First-principles data

Q: What does PET-OMAD-S (machine-learned potential) give for Ag4Sc4SeTe7 [R3m]?
A: The volume of the unit cell (hexagonal axes) is 1214 Å³ and the number of atoms in the cell is 48.

Q: What does r²SCAN+rVV10 give for HgI5KSr [C2/c]?
A: The volume of the unit cell (Z = 4) is 1457 Å³ and the volume per atom is 45.52 Å³.

Task: estimate the MACE-MPA-0+D3(BJ) (machine-learned potential) result for AlO4ScZn [R3m].
Answer: volume of the unit cell (hexagonal axes) 239.0 Å³ and number of atoms in the cell 21

Q: What does SCAN+rVV10 give for AlLuZn [Imma]?
A: The volume of the unit cell (Z = 4) is 215.2 Å³.

Task: estimate the r²SCAN+rVV10 result for Bi2Se5Sn2 [C2/m].
Answer: volume of the unit cell (18 atoms) 535.0 Å³

Task: estimate the DFT-PBE result for Sr4HfZr3O12 [P4/m].
Answer: volume of the unit cell 282.6 Å³ and number of atoms in the cell 20

Q: What does PET-MAD-S 1.6 (machine-learned potential) give for Ag2Au5CuIn6Sn2 [Fmm2]?
A: The volume of the unit cell (Z = 4) is 1332 Å³.

Q: What does DFT (r2SCAN) give for BeCdZnS3 [Cm]?
A: The volume of the unit cell is 231.8 Å³, the number of atoms in the cell is 12 and the volume per atom is 19.31 Å³.

Q: What does SevenNet-l3i5 (machine-learned potential) give for LaNbO4 [Cmc21]?
A: The volume of the unit cell (24 atoms) is 340.3 Å³ and the volume per atom is 14.18 Å³.

Task: estimate the MACE-MPA-0 (machine-learned potential) result for Co4PdSc5 [P4/mmm].
Answer: volume of the unit cell (Z = 1) 158.0 Å³ and volume per atom 15.80 Å³

Q: What does DFT (r2SCAN) give for Mn5Si3-type Si3V5?
A: The volume of the unit cell (Z = 2) is 209.9 Å³.

Q: What does DFT-PBEsol give for CaGaGeH [P3m1]?
A: The volume of the unit cell is 67.82 Å³ and the number of atoms in the cell is 4.

Task: estimate the MACE-MPA-0+D3(BJ) (machine-learned potential) result for Al2LaO6Sc [P4/mmm].
Answer: volume of the unit cell (Z = 1) 101.5 Å³

Task: estimate the DFT (r2SCAN) result for La3MgZn4 [R-3m].
Answer: volume of the unit cell (hexagonal axes) 590.8 Å³ and number of atoms in the cell 24

Task: estimate the DFT (r2SCAN) result for Sn2GeSi5 [P-42m].
Answer: volume of the unit cell 190.4 Å³ and number of formula units Z 1

Q: What does DFT (r2SCAN) give for Li3Na2S10Ta5 [R3m]?
A: The volume of the unit cell (hexagonal axes) is 987.6 Å³, the number of formula units Z is 3 and the volume per atom is 16.46 Å³.